When B:H glass (78 at.% B and 22 at.% H, ρ = 1.967 g/cm³) is calculated with r²SCAN+rVV10 (remark: a learned potential made the glass; the alloy has partly unmixed), the pressure (p) is 1.9 GPa.